Computed values

r2SCAN meta-GGA gives GaAl (P63/mmc) a magnetic moment of 0.00 μB per formula unit.
HSE06 hybrid DFT gives Mn3V2O8 (P4332) a magnetic moment of 0.00 μB per formula unit.
r2SCAN meta-GGA predicts that monoclinic Ba3O4Sn (P21/c) has a magnetic moment of 0.00 μB per formula unit.
r2SCAN+U predicts that tetragonal CrF4Rb (P4/mbm) has a magnetic moment of 0.00 μB per formula unit.
r2SCAN meta-GGA predicts that monoclinic Ag2Cs3CuP2 (C2/m) has a magnetic moment of 0.00 μB per formula unit.
r2SCAN meta-GGA gives tetragonal H2Mg2Rh (I4/mmm) a magnetic moment of 0.00 μB per formula unit.
mBEEF gives cubic GeMn3 (Pm-3m) (remark: other calculations of this phase find no net moment) a magnetic moment of 7.09 μB per formula unit.
HSE06+D3 predicts that monoclinic Ag2Ga2Se3Te (C2) has a magnetic moment of 0.00 μB per formula unit.
r2SCAN meta-GGA predicts that rhombohedral CoF6Li2Mg (R3) (remark: another spin order may be lower) has a magnetic moment of 3.0 μB per formula unit.
r2SCAN meta-GGA predicts that trigonal Cu6GaIn4LuO12 (P-31m) has a magnetic moment of 0.00 μB per formula unit.
r2SCAN meta-GGA predicts that orthorhombic CuIn3P2Te2 (Fmm2) has a magnetic moment of 0.00 μB per formula unit.
r2SCAN meta-GGA gives rhombohedral F6FeGa (R-3) a magnetic moment of 0.00 μB per formula unit.
r2SCAN meta-GGA predicts that hexagonal La7Y2 (P-62m) has a magnetic moment of 0.19 μB per formula unit.
r2SCAN meta-GGA gives monoclinic Br2CCd2N2 (C2/m) a magnetic moment of 0.00 μB per formula unit.
HSE06 hybrid DFT gives trigonal BaMg4Sb4Sr (P-3m1) a magnetic moment of 0.00 μB per formula unit.
WC gives Cu2MnGa (Fm-3m) a magnetic moment of 3.52 μB per formula unit.